First-principles data

r2SCAN+U+rVV10 gives O1-nickel dioxide in P-3m1 (T = 300 K) a κ-weighted median phonon group velocity for transport along the least conductive direction of 1.5 km s⁻¹ and a median lifetime of heat-carrying phonons along the direction of lowest thermal conductivity of 40 ps.
r2SCAN meta-GGA predicts that Y3CrS6 in Pnnm (at 600 K) has a κ-weighted median phonon group velocity for transport along the least conductive direction of 2.1 km s⁻¹ and a median lifetime of heat-carrying phonons along the direction of lowest thermal conductivity of 3.6 ps.
r2SCAN+rVV10 gives zirconium pentatelluride (ZrTe<sub>5</sub>) in Cmcm (T = 300 K) a median v<sub>g</sub> of heat-carrying phonons along the κ<sub>max</sub> direction of 1.4 km s⁻¹ and a median lifetime of heat-carrying phonons along the direction of highest thermal conductivity of 8.9 ps.
r2SCAN+rVV10 gives In<sub>2</sub>CaSe<sub>4</sub> in Cccm (T = 300 K) a κ-weighted median phonon group velocity for transport along the least conductive direction of 1.5 km s⁻¹ and a median lifetime of heat-carrying phonons along the direction of lowest thermal conductivity of 10 ps.
r2SCAN+rVV10 gives Mo<sub>3</sub>WSe<sub>8</sub> in P-6m2 (T = 600 K) a median v<sub>g</sub> of heat-carrying phonons along the κ<sub>max</sub> direction of 2.4 km s⁻¹ and a median lifetime of heat-carrying phonons along the direction of highest thermal conductivity of 18 ps.
r2SCAN meta-GGA gives tantalum(V) oxide (Ta<sub>2</sub>O<sub>5</sub>) in C2/m (T = 300 K) a κ-weighted median phonon group velocity for transport along the least conductive direction of 2.9 km s⁻¹ and a median lifetime of heat-carrying phonons along the direction of lowest thermal conductivity of 5.4 ps.
r2SCAN+rVV10 gives InYBa<sub>2</sub>S<sub>5</sub> in Cmc2<sub>1</sub> (T = 300 K) a κ-weighted median phonon group velocity for transport along the least conductive direction of 1.5 km s⁻¹ and a median lifetime of heat-carrying phonons along the direction of lowest thermal conductivity of 17 ps.
r2SCAN+U gives MnCuAg<sub>2</sub>O<sub>4</sub> in P2/m (T = 600 K) a κ-weighted median phonon group velocity for transport along the least conductive direction of 1.7 km s⁻¹ and a median lifetime of heat-carrying phonons along the direction of lowest thermal conductivity of 3.2 ps.
r2SCAN+rVV10 gives InAlS3 in Cmc21 (at 300 K) a κ-weighted median phonon group velocity for transport along the least conductive direction of 1.7 km s⁻¹ and a median lifetime of heat-carrying phonons along the direction of lowest thermal conductivity of 83 ps.
r2SCAN meta-GGA gives Ga<sub>2</sub>Ba<sub>3</sub>N<sub>4</sub> in Pnna (T = 600 K) a κ-weighted median phonon group velocity for transport along the least conductive direction of 1.5 km s⁻¹ and a median lifetime of heat-carrying phonons along the direction of lowest thermal conductivity of 4.2 ps.
r2SCAN+rVV10 gives CrPSe<sub>4</sub> in C2/m (T = 600 K) a κ-weighted median phonon group velocity for transport along the least conductive direction of 1.2 km s⁻¹ and a median lifetime of heat-carrying phonons along the direction of lowest thermal conductivity of 27 ps.
r2SCAN+rVV10 predicts that Ge<sub>3</sub>Te<sub>2</sub>Se in P3m1 (T = 300 K) has a median v<sub>g</sub> of heat-carrying phonons along the κ<sub>max</sub> direction of 1.3 km s⁻¹ and a median lifetime of heat-carrying phonons along the direction of highest thermal conductivity of 5.3 ps.
r2SCAN+rVV10 predicts that MnRb<sub>2</sub>Te<sub>2</sub> in Ibam (T = 300 K) has a κ-weighted median phonon group velocity for transport along the least conductive direction of 0.87 km s⁻¹ and a median lifetime of heat-carrying phonons along the direction of lowest thermal conductivity of 6.5 ps.
r2SCAN+U predicts that AgNiS<sub>2</sub>O<sub>8</sub> in P-1 (T = 300 K) has a median heat-carrier speed of 2.1 km s⁻¹.
r2SCAN meta-GGA gives Ca<sub>2</sub>VO<sub>7</sub>As in Cm (T = 300 K) a median heat-carrier speed of 2.8 km s⁻¹.
r2SCAN+rVV10 predicts that 2H-WS2 in P63/mmc (at 300 K) has a median v<sub>g</sub> of heat-carrying phonons along the κ<sub>max</sub> direction of 2.5 km s⁻¹ and a median lifetime of heat-carrying phonons along the direction of highest thermal conductivity of 64 ps.
r2SCAN meta-GGA gives Aurivillius-phase calcium bismuth tantalate in Cmc2<sub>1</sub> (T = 300 K) a median v<sub>g</sub> of heat-carrying phonons along the κ<sub>max</sub> direction of 1.6 km s⁻¹ and a median lifetime of heat-carrying phonons along the direction of highest thermal conductivity of 1.3 ps.
r2SCAN+rVV10 gives Bi3Se4Br in C2/m (at 600 K) a median v<sub>g</sub> of heat-carrying phonons along the κ<sub>max</sub> direction of 0.95 km s⁻¹ and a median lifetime of heat-carrying phonons along the direction of highest thermal conductivity of 3.4 ps.
r2SCAN+rVV10 gives La<sub>4</sub>N<sub>2</sub>Te<sub>2</sub>Se in C2/m (T = 600 K) a κ-weighted median phonon group velocity for transport along the least conductive direction of 1.4 km s⁻¹ and a median lifetime of heat-carrying phonons along the direction of lowest thermal conductivity of 5.9 ps.
r2SCAN+U gives V(CO3)2 in P21/c (at 300 K) a κ-weighted median phonon group velocity for transport along the least conductive direction of 1.7 km s⁻¹ and a median lifetime of heat-carrying phonons along the direction of lowest thermal conductivity of 4.1 ps.
r2SCAN meta-GGA gives ScSbO<sub>4</sub> in Cmmm (T = 600 K) a κ-weighted median phonon group velocity for transport along the least conductive direction of 2.7 km s⁻¹ and a median lifetime of heat-carrying phonons along the direction of lowest thermal conductivity of 5.7 ps.
r2SCAN meta-GGA gives calcium metaniobate (CaNb<sub>2</sub>O<sub>6</sub>) in C2/m (T = 600 K) a κ-weighted median phonon group velocity for transport along the least conductive direction of 2.0 km s⁻¹ and a median lifetime of heat-carrying phonons along the direction of lowest thermal conductivity of 3.1 ps.
r2SCAN+rVV10 predicts that Bi<sub>2</sub>Sr<sub>3</sub>BaO in I4mm (T = 600 K) has a κ-weighted median phonon group velocity for transport along the least conductive direction of 1.5 km s⁻¹ and a median lifetime of heat-carrying phonons along the direction of lowest thermal conductivity of 16 ps.
r2SCAN meta-GGA predicts that Sr6Fe(CN2)2N3 in P21212 (at 300 K) has a κ-weighted median phonon group velocity for transport along the least conductive direction of 1.7 km s⁻¹ and a median lifetime of heat-carrying phonons along the direction of lowest thermal conductivity of 7.2 ps.
r2SCAN meta-GGA predicts that ZrPbS<sub>3</sub> in Pnma (T = 300 K) has a κ-weighted median phonon group velocity for transport along the least conductive direction of 1.2 km s⁻¹ and a median lifetime of heat-carrying phonons along the direction of lowest thermal conductivity of 32 ps.
r2SCAN+rVV10 gives ZnLaSbS in R-3m (T = 300 K) a median v<sub>g</sub> of heat-carrying phonons along the κ<sub>max</sub> direction of 1.4 km s⁻¹ and a median lifetime of heat-carrying phonons along the direction of highest thermal conductivity of 13 ps.
r2SCAN+rVV10 predicts that gallium(II) selenide (GaSe) in P-6m2 (T = 600 K) has a κ-weighted median phonon group velocity for transport along the least conductive direction of 1.2 km s⁻¹ and a median lifetime of heat-carrying phonons along the direction of lowest thermal conductivity of 38 ps.
r2SCAN meta-GGA predicts that ZrTeO5 in C2/c (at 300 K) has a κ-weighted median phonon group velocity for transport along the least conductive direction of 2.8 km s⁻¹ and a median lifetime of heat-carrying phonons along the direction of lowest thermal conductivity of 7.9 ps.
r2SCAN+rVV10 gives PtMnSe<sub>4</sub> in C2/m (T = 300 K) a median v<sub>g</sub> of heat-carrying phonons along the κ<sub>max</sub> direction of 1.8 km s⁻¹ and a median lifetime of heat-carrying phonons along the direction of highest thermal conductivity of 21 ps.
r2SCAN meta-GGA predicts that lutetium carbodiimide (Lu<sub>2</sub>(CN<sub>2</sub>)<sub>3</sub>) in R-3c (T = 300 K) has a median heat-carrier speed of 2.0 km s⁻¹.
r2SCAN+rVV10 gives HfBa<sub>2</sub>Te<sub>2</sub>S<sub>2</sub> in I4/mmm (T = 300 K) a κ-weighted median phonon group velocity for transport along the least conductive direction of 1.6 km s⁻¹ and a median lifetime of heat-carrying phonons along the direction of lowest thermal conductivity of 23 ps.
r2SCAN+rVV10 gives Ca<sub>2</sub>SrBaSb<sub>2</sub>O in I4mm (T = 600 K) a median v<sub>g</sub> of heat-carrying phonons along the κ<sub>max</sub> direction of 2.0 km s⁻¹ and a median lifetime of heat-carrying phonons along the direction of highest thermal conductivity of 6.3 ps.